formula & space group & case & method & remark & result \\
\hline
Al2Si2O7 & No. 12 & - & DFT (r2SCAN) & - & conduction-band Fröhlich electron–phonon coupling constant 2.42; binding energy of the electron polaron 190 meV; electron polaron effective mass 0.69 m0; effective longitudinal optical phonon frequency 76 meV \\
Co3NiBaO8(01-12) surface & No. 166 & 2 O termination above BaNiCo & DFT (r2SCAN) & - & work function Φ 4.49 eV \\
RhMg2Si2(10-1) surface & No. 12 & - & DFT (r2SCAN) & - & work function Φ 4.18 eV \\
AlIr2Ti & No. 225 & - & DFT-PBEsol & - & E_form -0.88 eV per atom \\
Cd6MgS7 & No. 160 & -0.75% (0001) biaxial strain & hybrid DFT (HSE06) & - & volume per atom 24.9 Å3/atom \\
amorphous Ta0.9Nb0.1O2.5 & - & - & r2SCAN+rVV10 & a learned potential made the glass & density 7.149 g/cm³; elastic modulus (E) 92.620 GPa; average cation CN 5.655; bond length averaged over all bonds 1.959 Å; formation energy E_f -3.008 eV per atom \\
amorphous Ge44As8Se24Te24 & - & - & r2SCAN+rVV10 & a learned potential made the glass; this method failed its lab check; its conductivities tend to be low & harmonic (Allen-Feldman) thermal conductivity at 100 K 0.159 W m-1 K-1; harmonic (Allen-Feldman) thermal conductivity at 150 K 0.168 W m-1 K-1; harmonic (Allen-Feldman) thermal conductivity at 200 K 0.172 W m-1 K-1; harmonic (Allen-Feldman) thermal conductivity at 250 K 0.174 W m-1 K-1; harmonic (Allen-Feldman) thermal conductivity at 400 K 0.176 W m-1 K-1; harmonic (Allen-Feldman) thermal conductivity at 500 K 0.177 W m-1 K-1 \\
pyrope garnet Al2Mg3Si3O12 & - & Al_Si center & r2SCAN with HSE06 band edges & further charges may be stable & no. of unpaired e⁻ (charge 0) 1; no. of unpaired e⁻ (charge -1) 0.00 \\